First-principles data

When the (110) ordered Ta$_{0.375}$Nb$_{0.625}$ surface [P4/mmm, No. 123] (11.6-Å-thick slab) is calculated with HSE, the DOS near E$_{F}$ (about ±0.2 eV) is 1.063 states/eV per atom.
When Bi$_{2}$Ga$_{2}$Au$_{5}$Ag [P3m1, No. 156] is calculated with OFR2, the DOS near E$_{F}$ (about ±0.2 eV) is 0.378 states/eV per atom.
When Lu$_{3}$As$_{2}$Se [P$\bar{3}$m1, No. 164] (fixed Sc$_{3}$As$_{2}$Se cell) is calculated with vdW-DF-cx, the DOS near E$_{F}$ (about ±0.2 eV) is 0.211 states/eV per atom.
When PtIr$_{3}$Si$_{4}$ [P4/mmm, No. 123] is calculated with GGA-PBEsol, the DOS near E$_{F}$ (about ±0.2 eV) is 0.539 states/eV per atom.
We ran PBEsol+SOC on PtAuNiGa [P4/nmm] and found that its DOS near E$_{F}$ (about ±0.2 eV) is 0.474 states/eV per atom.
We ran r2SCAN+rVV10 on TiHfCSb [P6$_{3}$mc, No. 186] and found that its DOS near E$_{F}$ (about ±0.2 eV) is 0.549 states/eV per atom.
We ran r²SCAN on the (010) surface of GeSiC [Cm] (6.6 Å film) and found that its DOS near E$_{F}$ (about ±0.2 eV) is 0.312 states/eV per atom.
When FeCoNi4 [Pmm2] is calculated with r2SCAN+rVV10, the DOS near E$_{F}$ (about ±0.2 eV) is 0.822 states/eV per atom, the degree of spin polarisation around E$_{F}$ is -64.29 % and the maximum local spin moment is 3.023 Bohr magnetons.
When Al$_{4}$NiAg$_{2}$ [R$\bar{3}$m, No. 166] is calculated with GGA-PBEsol, the DOS near E$_{F}$ (about ±0.2 eV) is 0.283 states/eV per atom, the arithmetic mean of the Voigt and Reuss shear moduli is 34.85 GPa, the E$_{Hill}$ is 94.89 GPa, the single-crystal elastic constant C11 is 174.8 GPa, the single-crystal elastic constant C12 is 98.28 GPa and the single-crystal elastic constant C13 is 71.00 GPa.
We ran LDA on PdCu$_{4}$La [F$\bar{4}$3m, No. 216] (fixed LaPt$_{4}$Pd cell) and found that its DOS near E$_{F}$ (about ±0.2 eV) is 0.698 states/eV per atom.
When FeIrCaP$_{2}$ [I$\bar{4}$m2, No. 119] is calculated with TM, the DOS near E$_{F}$ (about ±0.2 eV) is 0.355 states/eV per atom.
We ran HSE on AuTi$_{3}$ [P4/mmm, No. 123] (ε$_{biax}$ = +2% in the (001) plane) and found that its DOS near E$_{F}$ (about ±0.2 eV) is 0.633 states/eV per atom, its mean Fermi speed is 2.716 10⁵ m/s, its strain energy per atom is 8.384 meV/atom and its average in-plane stress (tensile positive) is 3.282 GPa.
When HfTi3N4 [I4/mmm] is calculated with LDA, the DOS near E$_{F}$ (about ±0.2 eV) is 0.418 states/eV per atom.
When LaTaAs [P4/nmm] (on the lattice of LaZrAs) is calculated with MS-PBEl, the DOS near E$_{F}$ (about ±0.2 eV) is 1.082 states/eV per atom.
We ran r²SCAN on Al$_{5}$Rh$_{4}$Ti [P4/mmm, No. 123] and found that its DOS near E$_{F}$ (about ±0.2 eV) is 0.322 states/eV per atom.
When SnPtTi$_{6}$ [Pm$\bar{3}$, No. 200] is calculated with HSE, the DOS near E$_{F}$ (about ±0.2 eV) is 0.387 states/eV per atom.